Computed values

Task: estimate the r2SCAN + SOC result for conduction electrons in CuGaS2 (Pmn21) (remark: The undoped crystal's own electrons and holes change the coefficient by 10 μV/K or more up to 10¹⁸ per cm³ at 300 K, up to 10¹⁹ at 600 K and up to 10¹⁹ at 900 K, and the second set's often at heavier doping and lower temperature too. Those values hang on the gap, and on giving electrons and holes the same relaxation time. r2SCAN can close a real gap. HSE06 gives these bands a gap of 0.73 eV).
Answer: S (600 K, doping 1e+18 cm⁻³) -35 uV/K, S (600 K, doping 1e+19 cm⁻³) -69 uV/K and S (600 K, doping 1e+20 cm⁻³) -71 uV/K

Q: What does HSE06 + SOC give for p-type conduction in Ba2CaWO6 (C2/m)?
A: The S (600 K, doping 1e+18 cm⁻³) is 841 uV/K, the S (600 K, doping 1e+19 cm⁻³) is 643 uV/K, the S (600 K, doping 1e+20 cm⁻³) is 444 uV/K and the S (600 K, doping 1e+21 cm⁻³) is 246 uV/K.

Task: estimate the HSE06 + SOC result for electrons in Y(CN2)F (P21/m).
Answer: S (600 K, doping 1e+18 cm⁻³) -616 uV/K, S (600 K, doping 1e+19 cm⁻³) -418 uV/K, S (600 K, doping 1e+20 cm⁻³) -225 uV/K and S (600 K, doping 1e+21 cm⁻³) -71 uV/K

Q: What does HSE06 + SOC give for holes in zircon-type ScPO4 (I41/amd)?
A: The S (600 K, doping 1e+18 cm⁻³) is 752 uV/K, the S (600 K, doping 1e+19 cm⁻³) is 554 uV/K, the S (600 K, doping 1e+20 cm⁻³) is 358 uV/K and the S (600 K, doping 1e+21 cm⁻³) is 186 uV/K.

Q: What does r2SCAN + SOC give for conduction electrons in NaBrO3 (P213)?
A: The S (600 K, doping 1e+18 cm⁻³) is -812 uV/K, the S (600 K, doping 1e+19 cm⁻³) is -614 uV/K, the S (600 K, doping 1e+20 cm⁻³) is -416 uV/K and the S (600 K, doping 1e+21 cm⁻³) is -217 uV/K.

Task: estimate the HSE06 + SOC result for conduction electrons in BaMg2Sn2 (P4/nmm).
Answer: S (600 K, doping 1e+21 cm⁻³) -2 uV/K

Q: What does HSE06 + SOC give for conduction electrons in CuMg14AlO16 (Pmmm)?
A: The S (600 K, doping 1e+18 cm⁻³) is -452 uV/K, the S (600 K, doping 1e+19 cm⁻³) is -259 uV/K and the S (600 K, doping 1e+20 cm⁻³) is -97 uV/K.

Task: estimate the HSE06 + SOC result for electrons in Al(IO3)3 (P63).
Answer: S (600 K, doping 1e+18 cm⁻³) -632 uV/K, S (600 K, doping 1e+19 cm⁻³) -435 uV/K, S (600 K, doping 1e+20 cm⁻³) -247 uV/K and S (600 K, doping 1e+21 cm⁻³) -99 uV/K

Q: What does HSE06 + SOC give for conduction electrons in vacancy-ordered double perovskite K2PtBr6?
A: The S (600 K, doping 1e+18 cm⁻³) is -574 uV/K, the S (600 K, doping 1e+19 cm⁻³) is -376 uV/K, the S (600 K, doping 1e+20 cm⁻³) is -189 uV/K and the S (600 K, doping 1e+21 cm⁻³) is -56 uV/K.

Q: What does HSE06 + SOC give for p-type conduction in Li2CuAs (P63/mmc)?
A: The S (600 K, doping 1e+18 cm⁻³) is 42 uV/K, the S (600 K, doping 1e+19 cm⁻³) is 43 uV/K, the S (600 K, doping 1e+20 cm⁻³) is 51 uV/K and the S (600 K, doping 1e+21 cm⁻³) is 45 uV/K.

Task: estimate the r2SCAN + SOC result for p-type conduction in Ca2Bi2O5 (P-1) (remark: The holes are so heavy that they may hop rather than move in bands, which the calculation assumes).
Answer: S (600 K, doping 1e+18 cm⁻³) 733 uV/K, S (600 K, doping 1e+19 cm⁻³) 534 uV/K, S (600 K, doping 1e+20 cm⁻³) 336 uV/K and S (600 K, doping 1e+21 cm⁻³) 138 uV/K

Q: What does HSE06 + SOC give for conduction electrons in La2W3O12 (C2/c)?
A: The S (600 K, doping 1e+18 cm⁻³) is -660 uV/K, the S (600 K, doping 1e+19 cm⁻³) is -462 uV/K, the S (600 K, doping 1e+20 cm⁻³) is -267 uV/K and the S (600 K, doping 1e+21 cm⁻³) is -89 uV/K.

Task: estimate the HSE06 + SOC result for p-type conduction in Ge2AsS2 (C2/m).
Answer: S (600 K, doping 1e+18 cm⁻³) 10 uV/K, S (600 K, doping 1e+19 cm⁻³) 10 uV/K, S (600 K, doping 1e+20 cm⁻³) 9 uV/K and S (600 K, doping 1e+21 cm⁻³) 4 uV/K

Task: estimate the r2SCAN + SOC result for holes in Au2SbS2 (C2/m) (remark: The undoped crystal's own electrons and holes change the coefficient by 10 μV/K or more up to 10¹⁸ per cm³ at 600 K and up to 10¹⁹ at 900 K, and the second set's often at heavier doping and lower temperature too. Those values, of which some even have their sign reversed, hang on the gap, and on giving electrons and holes the same relaxation time. r2SCAN usually makes a gap too narrow. HSE06 gives these bands a gap of 1.18 eV).
Answer: S (600 K, doping 1e+18 cm⁻³) 618 uV/K, S (600 K, doping 1e+19 cm⁻³) 479 uV/K, S (600 K, doping 1e+20 cm⁻³) 292 uV/K and S (600 K, doping 1e+21 cm⁻³) 135 uV/K

Q: What does HSE06 + SOC give for p-type conduction in WMoSe4 (P-6m2)?
A: The S (600 K, doping 1e+18 cm⁻³) is 572 uV/K, the S (600 K, doping 1e+19 cm⁻³) is 375 uV/K, the S (600 K, doping 1e+20 cm⁻³) is 187 uV/K and the S (600 K, doping 1e+21 cm⁻³) is 52 uV/K.

Task: estimate the r2SCAN + SOC result for holes in LiTbGe (P-62m) (remark: The undoped crystal's own electrons and holes change the coefficient by 10 μV/K or more up to 10²⁰ per cm³ at 300 K, up to 10²⁰ at 600 K and up to 10²¹ at 900 K, and the second set's often at heavier doping and lower temperature too. Those values, of which some even have their sign reversed, hang on the overlap, and on giving electrons and holes the same relaxation time. r2SCAN can close a real gap. In the DFT code and without spin-orbit coupling, HSE06 gives these bands no gap).
Answer: S (600 K, doping 1e+18 cm⁻³) -37 uV/K, S (600 K, doping 1e+19 cm⁻³) -33 uV/K, S (600 K, doping 1e+20 cm⁻³) 17 uV/K and S (600 K, doping 1e+21 cm⁻³) 75 uV/K

Q: What does r2SCAN + SOC give for electrons in PdSO3 (P21/m) (remark: The undoped crystal's own electrons and holes change the coefficient by 10 μV/K or more up to 10¹⁸ per cm³ at 900 K, and the second set's often at heavier doping and lower temperature too. Those values hang on the gap, and on giving electrons and holes the same relaxation time. r2SCAN usually makes a gap too narrow. HSE06 gives these bands a gap of 2.38 eV)?
A: The S (600 K, doping 1e+18 cm⁻³) is -604 uV/K, the S (600 K, doping 1e+19 cm⁻³) is -406 uV/K, the S (600 K, doping 1e+20 cm⁻³) is -211 uV/K and the S (600 K, doping 1e+21 cm⁻³) is -69 uV/K.

Task: estimate the r2SCAN + SOC result for p-type conduction in LaScGe2O7 (C2).
Answer: S (600 K, doping 1e+18 cm⁻³) 774 uV/K, S (600 K, doping 1e+19 cm⁻³) 575 uV/K, S (600 K, doping 1e+20 cm⁻³) 378 uV/K and S (600 K, doping 1e+21 cm⁻³) 185 uV/K

Task: estimate the HSE06 + SOC result for conduction electrons in AgAsS2 (R-3).
Answer: S (600 K, doping 1e+18 cm⁻³) -708 uV/K, S (600 K, doping 1e+19 cm⁻³) -510 uV/K, S (600 K, doping 1e+20 cm⁻³) -310 uV/K and S (600 K, doping 1e+21 cm⁻³) -99 uV/K

Task: estimate the r2SCAN + SOC result for p-type conduction in Sr4RhNbO8 (Cmmm).
Answer: S (600 K, doping 1e+18 cm⁻³) 724 uV/K, S (600 K, doping 1e+19 cm⁻³) 526 uV/K, S (600 K, doping 1e+20 cm⁻³) 328 uV/K and S (600 K, doping 1e+21 cm⁻³) 139 uV/K

Task: estimate the r2SCAN + SOC result for conduction electrons in stillwellite-type CaBPO5.
Answer: S (600 K, doping 1e+18 cm⁻³) -502 uV/K, S (600 K, doping 1e+19 cm⁻³) -306 uV/K and S (600 K, doping 1e+20 cm⁻³) -130 uV/K

Q: What does r2SCAN + SOC give for conduction electrons in AgCuHgSiSe4 (I-4) (remark: The undoped crystal's own electrons and holes change the coefficient by 10 μV/K or more up to 10¹⁸ per cm³ at 600 K and up to 10¹⁹ at 900 K, and the second set's often at heavier doping and lower temperature too. Those values hang on the gap, and on giving electrons and holes the same relaxation time. r2SCAN usually makes a gap too narrow. HSE06 gives these bands a gap of 0.80 eV)?
A: The S (600 K, doping 1e+18 cm⁻³) is -121 uV/K, the S (600 K, doping 1e+19 cm⁻³) is -114 uV/K and the S (600 K, doping 1e+20 cm⁻³) is -94 uV/K.

Q: What does r2SCAN + SOC give for p-type conduction in Ba2MgAs2 (Cmc21) (remark: The undoped crystal's own electrons and holes change the coefficient by 10 μV/K or more up to 10¹⁸ per cm³ at 900 K, and the second set's often at heavier doping and lower temperature too. Those values hang on the gap, and on giving electrons and holes the same relaxation time. r2SCAN usually makes a gap too narrow. HSE06 gives these bands a gap of 1.40 eV)?
A: The S (600 K, doping 1e+18 cm⁻³) is 574 uV/K, the S (600 K, doping 1e+19 cm⁻³) is 378 uV/K, the S (600 K, doping 1e+20 cm⁻³) is 201 uV/K and the S (600 K, doping 1e+21 cm⁻³) is 76 uV/K.

Task: estimate the HSE06 + SOC result for p-type conduction in Mg2SeS (R-3m).
Answer: S (600 K, doping 1e+18 cm⁻³) 591 uV/K, S (600 K, doping 1e+19 cm⁻³) 394 uV/K, S (600 K, doping 1e+20 cm⁻³) 213 uV/K and S (600 K, doping 1e+21 cm⁻³) 91 uV/K

Q: What does r2SCAN + SOC give for p-type conduction in alpha-Ca(BH4)2 (Fddd)?
A: The S (600 K, doping 1e+18 cm⁻³) is 731 uV/K, the S (600 K, doping 1e+19 cm⁻³) is 533 uV/K, the S (600 K, doping 1e+20 cm⁻³) is 338 uV/K and the S (600 K, doping 1e+21 cm⁻³) is 160 uV/K.

Q: What does r2SCAN + SOC give for electrons in Sr5Sn2P6 (Pbam) (remark: The undoped crystal's own electrons and holes change the coefficient by 10 μV/K or more up to 10¹⁸ per cm³ at 900 K, and the second set's often at heavier doping and lower temperature too. Those values hang on the gap, and on giving electrons and holes the same relaxation time. r2SCAN usually makes a gap too narrow. HSE06 gives these bands a gap of 1.02 eV)?
A: The S (600 K, doping 1e+18 cm⁻³) is -444 uV/K, the S (600 K, doping 1e+19 cm⁻³) is -261 uV/K and the S (600 K, doping 1e+20 cm⁻³) is -128 uV/K.

Task: estimate the r2SCAN + SOC result for conduction electrons in LiBaAs (P-6m2) (remark: The undoped crystal's own electrons and holes change the coefficient by 10 μV/K or more up to 10¹⁸ per cm³ at 900 K, and the second set's often at heavier doping and lower temperature too. Those values hang on the gap, and on giving electrons and holes the same relaxation time. r2SCAN usually makes a gap too narrow. HSE06 gives these bands a gap of 1.20 eV).
Answer: S (600 K, doping 1e+18 cm⁻³) -474 uV/K, S (600 K, doping 1e+19 cm⁻³) -287 uV/K, S (600 K, doping 1e+20 cm⁻³) -169 uV/K and S (600 K, doping 1e+21 cm⁻³) -146 uV/K

Task: estimate the HSE06 + SOC result for conduction electrons in CaPb3 (Pm-3m).
Answer: S (600 K, doping 1e+18 cm⁻³) -28 uV/K, S (600 K, doping 1e+19 cm⁻³) -28 uV/K, S (600 K, doping 1e+20 cm⁻³) -31 uV/K and S (600 K, doping 1e+21 cm⁻³) -46 uV/K

Q: What does r2SCAN + SOC give for conduction electrons in BiN2F5 (Immm)?
A: The S (600 K, doping 1e+18 cm⁻³) is -662 uV/K, the S (600 K, doping 1e+19 cm⁻³) is -464 uV/K, the S (600 K, doping 1e+20 cm⁻³) is -270 uV/K and the S (600 K, doping 1e+21 cm⁻³) is -110 uV/K.

Q: What does HSE06 + SOC give for conduction electrons in YSbF8 (P21/m)?
A: The S (600 K, doping 1e+18 cm⁻³) is -569 uV/K, the S (600 K, doping 1e+19 cm⁻³) is -372 uV/K, the S (600 K, doping 1e+20 cm⁻³) is -185 uV/K and the S (600 K, doping 1e+21 cm⁻³) is -55 uV/K.

Q: What does r2SCAN + SOC give for electrons in TiNbSbO6 (P-1)?
A: The S (600 K, doping 1e+18 cm⁻³) is -817 uV/K, the S (600 K, doping 1e+19 cm⁻³) is -618 uV/K, the S (600 K, doping 1e+20 cm⁻³) is -420 uV/K and the S (600 K, doping 1e+21 cm⁻³) is -222 uV/K.

Task: estimate the r2SCAN + SOC result for p-type conduction in BaMg5Sb4 (P-3m1) (remark: The undoped crystal's own electrons and holes change the coefficient by 10 μV/K or more up to 10¹⁸ per cm³ at 600 K and up to 10¹⁹ at 900 K, and the second set's often at heavier doping and lower temperature too. Those values, of which some even have their sign reversed, hang on the gap, and on giving electrons and holes the same relaxation time. r2SCAN usually makes a gap too narrow. HSE06 gives these bands a gap of 0.65 eV).
Answer: S (600 K, doping 1e+18 cm⁻³) 457 uV/K, S (600 K, doping 1e+19 cm⁻³) 294 uV/K, S (600 K, doping 1e+20 cm⁻³) 140 uV/K and S (600 K, doping 1e+21 cm⁻³) 45 uV/K